{"compound": "Bi3Pt2Sb", "space_group": "No. 148", "method": "r2SCAN meta-GGA", "cell volume (hexagonal axes, 36 atoms) [Å³]": 903.6}
{"compound": "SiSn", "space_group": "No. 199", "method": "r2SCAN meta-GGA", "cell volume [Å³]": 393.5, "number of formula units Z": 8, "volume per atom [Å³]": 24.59}
{"compound": "HfO9Sn2Sr3", "space_group": "No. 65", "method": "SevenNet-0 (machine-learned potential)", "cell volume (30 atoms) [Å³]": 420.5}
{"compound": "eta-AuSn4", "space_group": "No. 68", "method": "DFT (PBEsol)", "cell volume [Å³]": 498.1, "number of atoms in the cell": 20, "volume per atom [Å³]": 24.90}
{"compound": "sulvanite-type copper tantalum telluride", "method": "r²SCAN+rVV10", "cell volume (8 atoms) [Å³]": 205.4, "volume per atom [Å³]": 25.68}
{"compound": "CaCl8Ga2Hg", "space_group": "No. 148", "method": "r²SCAN+rVV10", "cell volume (hexagonal axes, 36 atoms) [Å³]": 975.2}
{"compound": "FrRbK2Br3Cl", "space_group": "Pm", "method": "r2SCAN meta-GGA", "cell volume (Z = 1) [Å³]": 318.5}
{"compound": "NTi6", "space_group": "No. 162", "method": "GFN1-xTB (tight binding)", "cell volume (Z = 1) [Å³]": 109.1}
{"compound": "Si3Sn", "space_group": "No. 59", "method": "GFN1-xTB (tight binding)", "cell volume [Å³]": 193.2, "number of atoms in the cell": 8}
{"compound": "AgKSe", "space_group": "No. 63", "method": "DFT (PBE)", "cell volume (12 atoms) [Å³]": 478.6, "volume per atom [Å³]": 39.88}
{"compound": "Al2Pt5Zn", "space_group": "No. 65", "method": "r2SCAN meta-GGA", "cell volume [Å³]": 232.0, "number of formula units Z": 2}
{"compound": "Be2CdZn2Te5", "space_group": "I-4m2", "method": "r²SCAN+D4", "cell volume (20 atoms) [Å³]": 540.1}
{"compound": "LiS2Sb", "space_group": "No. 62", "method": "r²SCAN+D3(BJ)-ATM", "cell volume [Å³]": 349.8, "number of formula units Z": 4}
{"compound": "CrNb5", "space_group": "No. 65", "method": "HSE06 hybrid DFT", "cell volume [Å³]": 201.6, "number of formula units Z": 2}
{"compound": "MgS6SeZn6", "space_group": "No. 160", "method": "r2SCAN meta-GGA", "cell volume (hexagonal axes, Z = 3) [Å³]": 856.9}
{"compound": "BaCa2TiO5", "space_group": "Immm", "method": "r2SCAN meta-GGA", "cell volume [Å³]": 248.6, "number of formula units Z": 2}
{"compound": "Pt2SeS", "space_group": "Fmmm", "method": "optB88-vdW", "cell volume [Å³]": 665.1, "number of formula units Z": 8}
{"compound": "F2N3OP", "space_group": "No. 2", "method": "r²SCAN+rVV10", "cell volume (28 atoms) [Å³]": 372.1, "volume per atom [Å³]": 13.29}
{"compound": "C2TiW2", "space_group": "No. 71", "method": "SevenNet-0 (machine-learned potential)", "cell volume (10 atoms) [Å³]": 118.9}
{"compound": "OSeSr2", "space_group": "No. 129", "method": "SevenNet-0 (machine-learned potential)", "cell volume (8 atoms) [Å³]": 203.7, "volume per atom [Å³]": 25.46}
{"compound": "UB4O8", "space_group": "C2/c", "method": "r²SCAN+U", "cell volume [Å³]": 445.1, "number of formula units Z": 4}
{"compound": "BrIK4O", "space_group": "No. 107", "method": "DFT-LDA", "cell volume [Å³]": 418.2, "number of atoms in the cell": 14, "volume per atom [Å³]": 29.87}
{"compound": "Ir5Sn2", "space_group": "No. 123", "method": "DFT (PBEsol)", "cell volume [Å³]": 117.9, "number of atoms in the cell": 7, "volume per atom [Å³]": 16.84}
{"compound": "InPb", "space_group": "No. 221", "method": "DFT (PBEsol)", "cell volume (Z = 1) [Å³]": 55.86}
{"compound": "1T-tin(IV) selenide", "method": "HSE06+D3", "cell volume [Å³]": 73.92, "number of formula units Z": 1}
{"compound": "MnNi4O6", "space_group": "No. 12", "method": "r²SCAN+U", "cell volume (Z = 2) [Å³]": 212.1}
{"compound": "GdPbPd", "space_group": "No. 189", "method": "DFT (PBE)", "cell volume [Å³]": 213.0, "number of formula units Z": 3}
{"compound": "GaInSe", "space_group": "No. 164", "method": "r²SCAN+rVV10", "cell volume [Å³]": 168.7, "number of formula units Z": 2, "volume per atom [Å³]": 28.12}
{"compound": "RuRhCo2Ni", "space_group": "Cm", "method": "DFT (PBEsol)", "cell volume [Å³]": 115.7, "number of formula units Z": 2, "volume per atom [Å³]": 11.57}
{"compound": "LaZr2Ir2", "space_group": "I4/mmm", "method": "HSE06 hybrid DFT", "cell volume [Å³]": 226.6, "number of formula units Z": 2}
{"compound": "strontium arsenide (Sr3As2)", "space_group": "No. 164", "method": "PET-OMAD-S (machine-learned potential)", "cell volume (5 atoms) [Å³]": 157.6, "volume per atom [Å³]": 31.53}
{"compound": "Mn2PtAl", "space_group": "I4/mmm", "method": "r2SCAN meta-GGA", "cell volume [Å³]": 117.8, "number of formula units Z": 2}